Formula	Space group	Functional	Result
Mg$_{2}$VAs$_{3}$	Cmc2$_{1}$, no. 36	PET-OMAD-S (machine-learned potential)	conventional cell volume 594.5 Å³; number of formula units Z 4
LiOsAs	P4/nmm	r2SCAN+rVV10	unit cell volume (Z = 2) 97.80 Å³; volume per atom 16.30 Å³
K$_{2}$Hg(CN)$_{4}$	Fd-3m, no. 227	PBEsol	unit cell volume (Z = 8) 2086 Å³
Nb$_{2}$AuC	P6$_{3}$/mmc, no. 194	PBEsol	unit-cell volume (Z = 2) 117.0 Å³; volume per atom 14.62 Å³
In2Sn2S5	C2/m	r2SCAN+rVV10	volume of the conventional unit cell (Z = 2) 450.9 Å³; volume per atom 25.05 Å³
YInS$_{3}$	Pnma, no. 62	r2SCANh	cell volume (Z = 4) 440.4 Å³
KMnPuCl6	P-31c	r2SCAN+U+rVV10	conventional cell volume (Z = 2) 530.1 Å³
Li$_{2}$Sb	P4/nmm, no. 129	PET-OMat-S (machine-learned potential)	unit cell volume 120.8 Å³; number of formula units Z 2